Computed values

When ZrTiMoCo (P4mm) is calculated with PBEsol+DMFT, the electronic heat capacity coefficient γ is 13.916 mJ/(mol K²). When TiIrO4 (Cmmm) is calculated with PBEsol+DMFT, the electronic heat capacity coefficient γ is 7.680 mJ/(mol K²). When the CoTi2S4 (010) surface (C2/m) (8.3 Å slab) is calculated with PBEsol+DMFT, the electronic heat capacity coefficient γ is 27.671 mJ/(mol K²). We ran PBEsol+DMFT on hexagonal Ni2In (P63/mmc) and found that its electronic heat capacity coefficient γ is 5.691 mJ/(mol K²).